Computed values

compound; symmetry; method; result
orthorhombic Ba1 Cu3 O4; Cmmm; r²SCAN; "electron DOS mass mde 6.0 m_0; Nc at room temperature 3.7e+20 per cm³; energy separation to the next conduction band of the same spin 0.04 eV; hole eff. mass 1.1 m_0; hole DOS effective mass 3.8 m_0; 300 K effective density of valence-band states NV 1.9e+20 per cm³"
monoclinic Ca2 O6 Pd1 Sn1; P21/c; r²SCAN; "Vzz(Ca) -2.63 ×10²¹ V/m²; η of the EFG at Ca 0.26; absolute value of the nuclear quadrupole coupling constant of calcium 2.59 MHz; highest Ca NQR frequency 0.552 MHz; Vzz(Sn) -2.13 ×10²¹ V/m²; η of the EFG at Sn 0.31"